* SrCoN (strontium cobalt nitride) in P4/mmm, no. 123, temperature: 300: r²SCAN (remark: without scattering by electrons or spins) lattice thermal conductivity in its best direction at 300 K by the Boltzmann equation in r2SCAN 90.93 W/(m K), mean lattice thermal conductivity with one isotope of each element at 300 K by the Boltzmann equation in r2SCAN 42.09 W/(m K), lattice thermal conductivity along a at 300 K by the Boltzmann equation in r2SCAN 16.69 W/(m K), lattice thermal conductivity along b at 300 K by the Boltzmann equation in r2SCAN 16.69 W/(m K), lattice thermal conductivity along c at 300 K by the Boltzmann equation in r2SCAN 90.93 W/(m K)
* sulvanite-type Cu3VTe4 in P-43m, no. 215, temperature: 300: r²SCAN lattice thermal conductivity in its best direction at 300 K by the Boltzmann equation in r2SCAN 6.43 W/(m K), mean lattice thermal conductivity with one isotope of each element at 300 K by the Boltzmann equation in r2SCAN 6.57 W/(m K), share of the heat-carrying phonons' scattering that is by four-phonon collisions at 300 K by the Boltzmann equation in r2SCAN 12.3 %, free path beyond which half of the heat is carried at 300 K by the Boltzmann equation in r2SCAN 101.3 nm, lattice thermal conductivity along a at 300 K by the Boltzmann equation in r2SCAN 6.43 W/(m K), lattice thermal conductivity along b at 300 K by the Boltzmann equation in r2SCAN 6.43 W/(m K)
* BaGeTeO6 in P312, no. 149: r²SCAN lattice thermal conductivity in its best direction at 300 K by the Boltzmann equation in r2SCAN 10.10 W/(m K)
* Cu3TaTe4 (copper tantalum telluride) in P-43m, no. 215: r²SCAN lattice thermal conductivity in its best direction at 300 K by the Boltzmann equation in r2SCAN 4.37 W/(m K), rise in the lattice thermal conductivity in r2SCAN at 300 K with one isotope of each element 1.18 %
* MgAl2GeN4 in I-42m, no. 121: r²SCAN lattice thermal conductivity in its best direction at 300 K by the Boltzmann equation in r2SCAN 93.52 W/(m K)
* Sc2TeS2 in Immm, no. 71: r2SCAN+rVV10 lattice thermal conductivity in its best direction at 300 K by the Boltzmann equation in r2SCAN 8.01 W/(m K)
* Mg2BeSi3P6 in I-42d, no. 122, temperature: 300: r²SCAN lattice thermal conductivity in its best direction at 300 K by the Boltzmann equation in r2SCAN 23.71 W/(m K), mean lattice thermal conductivity with one isotope of each element at 300 K by the Boltzmann equation in r2SCAN 22.70 W/(m K), share of the heat-carrying phonons' scattering that is by four-phonon collisions at 300 K by the Boltzmann equation in r2SCAN 6.0 %, free path beyond which half of the heat is carried at 300 K by the Boltzmann equation in r2SCAN 225.3 nm, lattice thermal conductivity along a at 300 K by the Boltzmann equation in r2SCAN 23.71 W/(m K), lattice thermal conductivity along b at 300 K by the Boltzmann equation in r2SCAN 23.71 W/(m K)
* wurtzite CdSe in P63mc, no. 186, temperature: 300: r2SCAN+rVV10 lattice thermal conductivity in its best direction at 300 K by the Boltzmann equation in r2SCAN 5.58 W/(m K), mean lattice thermal conductivity with one isotope of each element at 300 K by the Boltzmann equation in r2SCAN 5.34 W/(m K), share of the heat-carrying phonons' scattering that is by four-phonon collisions in r2SCAN with dispersion forces at 300 K 45 %, free path beyond which half of the heat is carried at 300 K by the Boltzmann equation in r2SCAN 69.2 nm, lattice thermal conductivity along a at 300 K by the Boltzmann equation in r2SCAN 5.08 W/(m K), lattice thermal conductivity along b at 300 K by the Boltzmann equation in r2SCAN 5.08 W/(m K) [measured: thermal conductivity = 6.2 W/(m K) (hexagonal, point group 6mm, single crystal, in the basal plane, 293 K)]
* Sc2SeS2 in Immm, no. 71: r2SCAN+rVV10 lattice thermal conductivity in its best direction at 300 K by the Boltzmann equation in r2SCAN 13.60 W/(m K)
* GaAl4P5 (gallium aluminum phosphide) in Cmc21, no. 36, temperature: 300, grain: 20: r2SCAN+rVV10 lattice thermal conductivity in its best direction at 300 K by the Boltzmann equation in r2SCAN 54.43 W/(m K), mean lattice thermal conductivity with one isotope of each element at 300 K by the Boltzmann equation in r2SCAN 42.70 W/(m K), share of the heat-carrying phonons' scattering that is by four-phonon collisions at 300 K by the Boltzmann equation in r2SCAN 7.4 %, free path beyond which half of the heat is carried at 300 K by the Boltzmann equation in r2SCAN 255.7 nm, lattice thermal conductivity along a at 300 K by the Boltzmann equation in r2SCAN 54.43 W/(m K), lattice thermal conductivity along b at 300 K by the Boltzmann equation in r2SCAN 27.22 W/(m K)
* Cs4In2BiSb3 in Cmcm, temperature: 300: r2SCAN+rVV10 lattice thermal conductivity in its best direction at 300 K by the Boltzmann equation in r2SCAN 0.42 W/(m K), mean lattice thermal conductivity with one isotope of each element at 300 K by the Boltzmann equation in r2SCAN 0.28 W/(m K), share of the heat-carrying phonons' scattering that is by four-phonon collisions at 300 K by the Boltzmann equation in r2SCAN 19.5 %, free path beyond which half of the heat is carried at 300 K by the Boltzmann equation in r2SCAN 10.6 nm, lattice thermal conductivity along a at 300 K by the Boltzmann equation in r2SCAN 0.42 W/(m K), lattice thermal conductivity along b at 300 K by the Boltzmann equation in r2SCAN 0.16 W/(m K)
* Ag2InBSe4 in I-4, no. 82: r²SCAN lattice thermal conductivity in its best direction at 300 K by the Boltzmann equation in r2SCAN 0.58 W/(m K)
* AgZn4Pd2AuO8 in Pmmm, temperature: 300: r²SCAN lattice thermal conductivity in its best direction at 300 K by the Boltzmann equation in r2SCAN 21.00 W/(m K), mean lattice thermal conductivity with one isotope of each element at 300 K by the Boltzmann equation in r2SCAN 12.47 W/(m K), share of the heat-carrying phonons' scattering that is by four-phonon collisions at 300 K by the Boltzmann equation in r2SCAN 9.2 %, free path beyond which half of the heat is carried at 300 K by the Boltzmann equation in r2SCAN 28.2 nm, lattice thermal conductivity along a at 300 K by the Boltzmann equation in r2SCAN 21.00 W/(m K), lattice thermal conductivity along b at 300 K by the Boltzmann equation in r2SCAN 8.41 W/(m K)
* HfSnO4 (hafnium tin oxide) in P2/c, no. 13, temperature: 300: r²SCAN lattice thermal conductivity in its best direction at 300 K by the Boltzmann equation in r2SCAN 18.48 W/(m K), mean lattice thermal conductivity with one isotope of each element at 300 K by the Boltzmann equation in r2SCAN 15.98 W/(m K), share of the heat-carrying phonons' scattering that is by four-phonon collisions at 300 K by the Boltzmann equation in r2SCAN 2.7 %, free path beyond which half of the heat is carried at 300 K by the Boltzmann equation in r2SCAN 74.2 nm, lattice thermal conductivity along a at 300 K by the Boltzmann equation in r2SCAN 16.81 W/(m K), lattice thermal conductivity along b at 300 K by the Boltzmann equation in r2SCAN 12.33 W/(m K)
* Cu2ZnGeSe4 in I-4, no. 82, temperature: 300: r²SCAN lattice thermal conductivity in its best direction at 300 K by the Boltzmann equation in r2SCAN 6.44 W/(m K), mean lattice thermal conductivity with one isotope of each element at 300 K by the Boltzmann equation in r2SCAN 6.47 W/(m K), share of the heat-carrying phonons' scattering that is by four-phonon collisions at 300 K by the Boltzmann equation in r2SCAN 13.9 %, free path beyond which half of the heat is carried at 300 K by the Boltzmann equation in r2SCAN 165.9 nm, lattice thermal conductivity along a at 300 K by the Boltzmann equation in r2SCAN 6.38 W/(m K), lattice thermal conductivity along b at 300 K by the Boltzmann equation in r2SCAN 6.38 W/(m K) [measured: Cu2ZnGeSe4 (phase not stated): thermal conductivity = 3.21 W/(m K) (300 K)]
* Al8C5S2 in P-3m1, no. 164, temperature: 300: r2SCAN+rVV10 lattice thermal conductivity in its best direction at 300 K by the Boltzmann equation in r2SCAN 31.93 W/(m K), mean lattice thermal conductivity with one isotope of each element at 300 K by the Boltzmann equation in r2SCAN 22.36 W/(m K), share of the heat-carrying phonons' scattering that is by four-phonon collisions at 300 K by the Boltzmann equation in r2SCAN 3.7 %, free path beyond which half of the heat is carried at 300 K by the Boltzmann equation in r2SCAN 71.6 nm, lattice thermal conductivity along a at 300 K by the Boltzmann equation in r2SCAN 31.93 W/(m K), lattice thermal conductivity along b at 300 K by the Boltzmann equation in r2SCAN 31.93 W/(m K)
* CdI2-type SiS2: r2SCAN+rVV10 lattice thermal conductivity in its best direction at 300 K by the Boltzmann equation in r2SCAN 35.53 W/(m K)
* Be3PdTe4 (beryllium palladium telluride) in P-4m2, no. 115, temperature: 300: r2SCAN+rVV10 lattice thermal conductivity in its best direction at 300 K by the Boltzmann equation in r2SCAN 26.70 W/(m K), mean lattice thermal conductivity with one isotope of each element at 300 K by the Boltzmann equation in r2SCAN 23.23 W/(m K), share of the heat-carrying phonons' scattering that is by four-phonon collisions at 300 K by the Boltzmann equation in r2SCAN 7.7 %, free path beyond which half of the heat is carried at 300 K by the Boltzmann equation in r2SCAN 77.9 nm, lattice thermal conductivity along a at 300 K by the Boltzmann equation in r2SCAN 26.70 W/(m K), lattice thermal conductivity along b at 300 K by the Boltzmann equation in r2SCAN 26.70 W/(m K)
* Cd2UO5 (cadmium uranium oxide) in C2/c, no. 15: r²SCAN lattice thermal conductivity in its best direction at 300 K by the Boltzmann equation in r2SCAN 1.71 W/(m K)
* gamma-In2Se3 in P61, temperature: 300: r2SCAN+rVV10 lattice thermal conductivity in its best direction at 300 K by the Boltzmann equation in r2SCAN 1.27 W/(m K), mean lattice thermal conductivity with one isotope of each element at 300 K by the Boltzmann equation in r2SCAN 1.26 W/(m K), share of the heat-carrying phonons' scattering that is by four-phonon collisions at 300 K by the Boltzmann equation in r2SCAN 8.0 %, free path beyond which half of the heat is carried at 300 K by the Boltzmann equation in r2SCAN 56.6 nm, lattice thermal conductivity along a at 300 K by the Boltzmann equation in r2SCAN 1.27 W/(m K), lattice thermal conductivity along b at 300 K by the Boltzmann equation in r2SCAN 1.27 W/(m K) [measured: In2Se3 (β, R-3m): thermal conductivity = 60 W/(m K) (in the basal plane, 35 nm thick layer, micro-Raman with FEA)]
* Li8GeO6 in P63cm: r²SCAN lattice thermal conductivity in its best direction at 300 K by the Boltzmann equation in r2SCAN 7.64 W/(m K)
* Sr3SiO5 in P4/ncc, no. 130: r²SCAN lattice thermal conductivity in its best direction at 300 K by the Boltzmann equation in r2SCAN 1.93 W/(m K)
* ordered chalcopyrite ZnSnP2: r²SCAN lattice thermal conductivity in its best direction at 300 K by the Boltzmann equation in r2SCAN 38.68 W/(m K)
* KLiMgSiS4 in I-4, no. 82, temperature: 300: r2SCAN+rVV10 lattice thermal conductivity in its best direction at 300 K by the Boltzmann equation in r2SCAN 3.43 W/(m K), mean lattice thermal conductivity with one isotope of each element at 300 K by the Boltzmann equation in r2SCAN 2.95 W/(m K), share of the heat-carrying phonons' scattering that is by four-phonon collisions at 300 K by the Boltzmann equation in r2SCAN 10.0 %, free path beyond which half of the heat is carried at 300 K by the Boltzmann equation in r2SCAN 18.3 nm, lattice thermal conductivity along a at 300 K by the Boltzmann equation in r2SCAN 3.43 W/(m K), lattice thermal conductivity along b at 300 K by the Boltzmann equation in r2SCAN 3.43 W/(m K)